Simulation summary

Within r2SCAN, CoTi2S4 (C2/m) is found to have a net moment of 0.00 μB/atom.
amorphous In0.56Sn0.26Si0.18O1.72 was studied in r²SCAN+rVV10 (remark: a learned potential made the glass), where its Cahill-Pohl minimum thermal conductivity at 300 K equals 0.93 W/(m K), its Cahill-Pohl minimum thermal conductivity at high temperature equals 1.0 W/(m K), its longitudinal speed of sound equals 5.23 km/s and its transverse speed of sound equals 2.58 km/s.
Within r²SCAN+rVV10, triclinic C8H8BrN3O2S (P-1) is found to have a mean Bader basin volume (C) of 9.2 Å³, a mean Bader basin volume (H) of 4.1 Å³, a mean Bader basin volume (O) of 16.8 Å³, a mean Bader basin volume (N) of 13.2 Å³, a mean Bader basin volume (S) of 31.1 Å³ and a mean Bader basin volume (Br) of 35.8 Å³.
Within r²SCAN+SOC, free holes in hexagonal LiMnO4·3H2O (P63mc) (remark: The holes are so heavy that they may hop rather than move in bands, which the calculation assumes) is found to have a highest power factor over relaxation time (300 K) of 14 ×10¹⁰ W/(m K² s), a highest power factor over relaxation time (600 K) of 17 ×10¹⁰ W/(m K² s) and a highest power factor over relaxation time (900 K) of 16 ×10¹⁰ W/(m K² s).
Within r²SCAN+rVV10, a rhombohedral bismuth selenide (0001)/rhombohedral RbSmSe2(0001) junction is found to have a work of separation of 0.36 J/m², a shortest distance across of 3.56 Å and an interface dipole of 3.06 eV.
Within r²SCAN+U, AgCoF3 (R-3c) is found to have a rms displacement along one axis at 298 K (Ag) of 0.137 Å, a rms displacement along one axis at 298 K (Co) of 0.089 Å and a rms displacement along one axis at 298 K (F) of 0.144 Å.
La3VO6 (Cmc21) was studied in r²SCAN+U, where its vibrational free energy (50 K) equals 52 meV/atom, its vibrational free energy (100 K) equals 50 meV/atom, its vibrational free energy (200 K) equals 37 meV/atom, its vibrational free energy (298 K) equals 16 meV/atom, its vibrational free energy (600 K) equals -86 meV/atom and its vibrational free energy (1000 K) equals -280 meV/atom.
Within r²SCAN+rVV10, amorphous C-H-B (27 at.% H and 25 at.% B, balance C, 2.007 g/cc) (remark: a learned potential made the glass; this method failed its lab check; its conductivities tend to be low) is found to have a Allen-Feldman thermal conductivity (100 K) of 0.388 W/(m K), a Allen-Feldman thermal conductivity (150 K) of 0.656 W/(m K), a Allen-Feldman thermal conductivity (200 K) of 0.898 W/(m K), a Allen-Feldman thermal conductivity (250 K) of 1.10 W/(m K), a Allen-Feldman thermal conductivity (400 K) of 1.51 W/(m K) and a Allen-Feldman thermal conductivity (500 K) of 1.67 W/(m K).
monoclinic C6H8MnO4 (C2/c) was studied in r²SCAN+rVV10 shifted to the HSE06 gap, where its onset of direct absorption at 1 per μm equals 5.14 eV, its computed onset above band gap equals 0.08 eV, its onset of direct absorption at 10 per μm equals 5.61 eV, its direct absorption at 589 nm equals 0.00 per μm and its efficiency of an ideal solar cell 0.5 μm thick by direct absorption equals 0.0 %.
MgY4Se7 (Cm) (+3% uniaxial strain along [010]) was studied in PBEsol, where its energy relative to the unstrained cell equals 7.101 meV/atom and its uniaxial stress, positive in tension equals 3.080 GPa.
orthorhombic ordered ZrGa1.5Al1.5 (Pmmm) was studied in r2SCAN, where its interband ε2 (3 eV) equals 21 and its interband ε2 (5 eV) equals 14.
A random alloy of Ta2V0.667Ni0.333O6 (P42/mnm) was studied in r²SCAN+U, where its mixing energy equals 0.5 meV/atom, its interaction parameter equals 0.021 eV per shared site, its net spin moment equals 0.00 μB/atom, its density equals 8.20 g/cm³ and its volume above Vegard's law equals 0.0 %.
Within r2SCAN, winstanleyite (TiTe3O8) is found to have a nearest neighbours (Te–O) of 1.88 Å and a nearest neighbours (Ti–O) of 1.96 Å.
The (100) surface of La3Cu2Sn2 (Immm) (8.8 Å film) was studied in r2SCAN, where its work function equals 3.14 eV.
Within r2SCAN, orthorhombic ordered Zr0.25Ti0.75N (Cmmm) (remark: metallic, and in good metals electrons carry most of the heat) is found to have an electronic thermal conductivity by Wiedemann Franz at 300 K of 35 W/(m K), a bulk over shear modulus of 1.55, a longitudinal sound speed of 9.40 km/s, a transverse sound speed of 5.53 km/s, a mean sound speed of 6.13 km/s, a Debye temperature of 843 K and a minimum lattice thermal conductivity of 2.4 W/(m K).
tetragonal Al2 Ba1 Sn2 (P4/nmm) was studied in r2SCAN, where its electrons per atom (filled shells, Ba 5p) equals 6.0, its band centre from the Fermi level (filled shells, Ba 5p) equals -14.44 eV, its electrons per atom (filled shells, Al 3p) equals 2.2, its band centre from the Fermi level (filled shells, Al 3p) equals -3.76 eV, its electrons per atom (filled shells, Sn 5s) equals 1.4 and its band centre from the Fermi level (filled shells, Sn 5s) equals -7.72 eV.
tetragonal Cu1 Ga1 Nb1 (I4/mmm) was studied in r2SCAN, where its mean interband ε2 from 800 to 2500 nm equals 26.
Within r2SCAN, monoclinic As1 P2 Sc6 Se3 (C2/m) is found to have a field gradient Vzz (As) of 0.52 ×10²¹ V/m², a field gradient's asymmetry (As) of 0.60, a quadrupole coupling size (As) of 3.92 MHz, a highest NQR line (As) of 2.07 MHz, a field gradient Vzz (P) of -0.13 ×10²¹ V/m² and a field gradient's asymmetry (P) of 0.96.
Within r2SCAN, cubic Ag1 In1 La1 Sr1 (F-43m) is found to have a volume of 30.4 Å³/atom.
Within r²SCAN+rVV10, C30H24CuN6O10S2 (P-1) is found to have a site moments (Cu) of 0.65 μB.
trigonal Ce1 O2 S1 Y1 (P3m1) was studied in HSE06, where its computed least direct gap equals 2.70 eV.
Within r2SCAN, orthorhombic Ge4 Li4 Nd3 (Immm) is found to have a nearest neighbours (Ge–Ge) of 2.52 Å, a nearest neighbours (Li–Li) of 2.60 Å, a nearest neighbours (Li–Ge) of 2.64 Å, a nearest neighbours (Nd–Ge) of 3.09 Å and a nearest neighbours (Li–Nd) of 3.12 Å.
Within HSE06, orthorhombic Ca1 O3 (Aea2) (biaxially strained by +1.5% in the (001) plane) is found to have a computed band gap of 4.63 eV.
Within PBEsol+DMFT at 600 K with a fixed double counting, hexagonal Be2 Mn1 (P63/mmc) (double counting: fixed, bands: pbesol, kelvin: 600) is found to have a magnetic ions' share of the states at the poorer edge of the gap by DMFT, taken as 0 if there is no gap or a wide band sets it of 0.00 % and a mean lasting moment of the Mn atoms by DMFT of 1.38 μB.